r²SCAN predicts that monoclinic Na2Rh2NpS6 [C2/m, #12] has a DOS effective mass m_d* of the conduction band of 2.2 m_e, a N_c at room temperature of 8e+19 cm^-3, an energy offset of the next same-spin conduction band of 0.27 eV, a m_h of 12 m_e, a hole density-of-states effective mass of 7.6 m_e and an effective density of states for holes at room temperature of 5.3e+20 cm^-3.
r²SCAN+U gives triclinic MgNb4VO12 [P1, #1] a DOS effective mass m_d* of the conduction band of 6.7 m_e, a N_c at room temperature of 4.3e+20 cm^-3, an energy offset of the next same-spin conduction band of 0.01 eV, a m_h of 20 m_e, a hole density-of-states effective mass of 11 m_e and an effective density of states for holes at room temperature of 9.6e+20 cm^-3.
r²SCAN+rVV10 gives tetragonal Cs2TlAg3Cl6 [P4/mmm, #123] a DOS effective mass m_d* of the conduction band of 0.47 m_e, a N_c at room temperature of 8.1e+18 cm^-3, an energy separation between the two lowest conduction bands of 0.51 eV, a m_h of 0.70 m_e, a hole density-of-states effective mass of 1.7 m_e and an effective density of states for holes at room temperature of 5.6e+19 cm^-3.
r²SCAN+U gives Ca8Mg5Fe2Si16O48 [C2] a DOS effective mass m_d* of the conduction band of 18 m_e, a N_c at room temperature of 2e+21 cm^-3, an energy offset of the next same-spin conduction band of 0.00 eV, a hole density-of-states effective mass of 10 m_e, an effective density of states for holes at room temperature of 8.2e+20 cm^-3 and a ΔE to next VB (same spin) of 0.01 eV.
r²SCAN predicts that monoclinic Li4GeSiO6 [C2, #5] has a DOS effective mass m_d* of the conduction band of 0.68 m_e, a N_c at room temperature of 1.4e+19 cm^-3, an energy separation between the two lowest conduction bands of 2.63 eV, a m_h of 2.3 m_e, a hole density-of-states effective mass of 2.8 m_e and an effective density of states for holes at room temperature of 1.2e+20 cm^-3.
r²SCAN+U gives monoclinic Cu2Mn2O7 [C2/c, #15] a DOS effective mass m_d* of the conduction band of 3.4 m_e, a N_c at room temperature of 1.5e+20 cm^-3, an energy offset of the next same-spin conduction band of 0.05 eV, a m_h of 11 m_e, a hole density-of-states effective mass of 14 m_e and an effective density of states for holes at room temperature of 1.3e+21 cm^-3.
r²SCAN gives triclinic NaTbP2S6 [P-1, #2] a DOS effective mass m_d* of the conduction band of 1.2 m_e, a N_c at room temperature of 3.4e+19 cm^-3, an energy separation between the two lowest conduction bands of 0.33 eV, a m_h of 2.1 m_e, a hole density-of-states effective mass of 4.5 m_e and an effective density of states for holes at room temperature of 2.4e+20 cm^-3.
r²SCAN gives Ag2AlF5 [Immm] a DOS effective mass m_d* of the conduction band of 0.58 m_e, a N_c at room temperature of 1.1e+19 cm^-3, an energy separation between the two lowest conduction bands of 4.72 eV, a m_h of 6.5 m_e, a hole density-of-states effective mass of 6.6 m_e and an effective density of states for holes at room temperature of 4.2e+20 cm^-3.
r²SCAN+rVV10 gives P2S7 [P21/c] a DOS effective mass m_d* of the conduction band of 2.8 m_e, a N_c at room temperature of 1.2e+20 cm^-3, an energy separation between the two lowest conduction bands of 0.00 eV, a m_h of 1.8 m_e, a hole density-of-states effective mass of 2.8 m_e and an effective density of states for holes at room temperature of 1.2e+20 cm^-3.
r²SCAN gives Li2YAsO [P4/mmm] a DOS effective mass m_d* of the conduction band of 0.25 m_e, a N_c at room temperature of 3.2e+18 cm^-3, an energy separation between the two lowest conduction bands of 2.70 eV, a m_h of 0.16 m_e, a hole density-of-states effective mass of 1.3 m_e and an effective density of states for holes at room temperature of 3.6e+19 cm^-3.
r²SCAN gives Mg5Se4S [Immm] a DOS effective mass m_d* of the conduction band of 0.67 m_e, a N_c at room temperature of 1.4e+19 cm^-3, an energy separation between the two lowest conduction bands of 0.50 eV, a m_h of 0.67 m_e, a hole density-of-states effective mass of 1.3 m_e and an effective density of states for holes at room temperature of 3.5e+19 cm^-3.
r²SCAN predicts that cubic LiScC [F-43m, #216] has a DOS effective mass m_d* of the conduction band of 1.8 m_e, a N_c at room temperature of 6.1e+19 cm^-3, an energy separation between the two lowest conduction bands of 3.24 eV, a m_h of 1.4 m_e, a hole density-of-states effective mass of 5.4 m_e and an effective density of states for holes at room temperature of 3.2e+20 cm^-3.